ordered Hg0.2Cd0.8Te [R3m, no. 160]; DFT-r2SCAN; ρ_calc 6.06 g cm⁻³; decomposition energy ΔEd (compound minus competing phases) 2 meV/atom; cohesive energy (E_coh) 2.10 eV atom⁻¹
Zn3WO5 [P-62c]; DFT-r2SCAN; ρ_calc 6.53 g cm⁻³; decomposition energy ΔEd (compound minus competing phases) 216 meV/atom; cohesive energy (E_coh) 4.54 eV atom⁻¹
CsRbMgI4 [Cmmm, no. 65]; DFT-HSE06; ρ_calc 3.884 g cm⁻³; average nearest-neighbor distance 3.167 Å; lattice parameter a 8.304 Å; b lattice parameter 18.60 Å; c-axis length 8.308 Å
Ti2Rh3Ga [C2/m]; DFT-PBEsol; ρ_calc 9.33 g cm⁻³; Fermi-level density of states 0.59 per eV per atom
amorphous Co66Hf16Nb11Ta7; DFT-r2SCAN (remark: a learned potential made the glass; some cells are partly ordered); density d 11.0 g cm⁻³
Zr2SnO6 [Pbcn, no. 60]; r²SCAN+rVV10; ρ_calc 6.02 g cm⁻³; decomposition energy ΔEd (compound minus competing phases) 44 meV/atom; cohesive energy (E_coh) 6.76 eV atom⁻¹
Cd2ZnTe3 [Cc, no. 9]; DFT-HSE06; ρ_calc 5.636 g cm⁻³; average nearest-neighbor distance 2.722 Å; lattice parameter a 7.856 Å; b lattice parameter 13.64 Å; c-axis length 7.842 Å; lattice parameter β (conventional cell) 109.3 deg
Sr3La3Bi2Se4 [P-3m1, no. 164]; rev-vdW-DF2; ρ_calc 6.14 g cm⁻³; decomposition energy ΔEd (compound minus competing phases) 24 meV/atom; Fermi-level density of states 0.27 per eV per atom
amorphous Y2Si2O7; r²SCAN+rVV10 (remark: a learned potential made the glass); density d 3.97 g cm⁻³
C8H6CrS4 [P-1, no. 2]; r²SCAN+rVV10; ρ_calc 1.682 g cm⁻³; average nearest-neighbor distance 1.320 Å; lattice parameter a 6.964 Å; b lattice parameter 7.343 Å; mean radius of the first coordination shell around the sulfur site 1.556 Å
CaAl2HfO6 [Pmc21]; DFT-r2SCAN; ρ_calc 6.24 g cm⁻³; decomposition energy ΔEd (compound minus competing phases) 51 meV/atom; cohesive energy (E_coh) 6.71 eV atom⁻¹
PdNbO4 [P2/c, no. 13]; DFT-r2SCAN; ρ_calc 6.38 g cm⁻³; decomposition energy ΔEd (compound minus competing phases) 94 meV/atom; cohesive energy (E_coh) 5.45 eV atom⁻¹
Hf2O [P-31m, no. 162]; DFT-r2SCAN; ρ_calc 13.60 g cm⁻³; decomposition energy ΔEd (compound minus competing phases) 24 meV/atom; cohesive energy (E_coh) 7.15 eV atom⁻¹; Fermi-level density of states 0.23 per eV per atom
Ac4N2SeO2 [C2/m, no. 12]; DFT-PBEsol; ρ_calc 8.033 g cm⁻³; average nearest-neighbor distance 2.538 Å; lattice parameter a 13.13 Å; b lattice parameter 3.936 Å; c-axis length 10.49 Å; lattice parameter β (conventional cell) 127.0 deg
YFe4Si2 [Pnnm, no. 58], NM calculation; DFT-r2SCAN; ρ_calc 6.75 g cm⁻³; cohesive energy (E_coh) 4.68 eV atom⁻¹; Fermi-level density of states 1.436 per eV per atom
CoNb3S6 [P6_322, no. 182]; r²SCAN+rVV10; ρ_calc 5.12 g cm⁻³; decomposition energy ΔEd (compound minus competing phases) -13 meV/atom; cohesive energy (E_coh) 5.58 eV atom⁻¹; Fermi-level density of states 0.37 per eV per atom; vs measured: density 5.14 g/cm³ (X-ray)